Task: estimate the HISS result for MgSnSSe (C2/m).
Answer: unit cell volume (16 atoms) 363.8 Å³

Task: estimate the r²SCAN+rVV10 result for ordered Rb1.5K0.5S (P42/mcm).
Answer: volume of the conventional unit cell 442.9 Å³ and number of atoms in the cell 12

Task: estimate the vdW-DF-cx result for rhenium tetraboride (P63/mmc).
Answer: cell volume V 80.30 Å³ and number of formula units Z 2

Task: estimate the SevenNet-0 (machine-learned potential) result for In2GaAlP2As2 (Pm).
Answer: unit cell volume 198.4 Å³ and number of atoms in the cell 8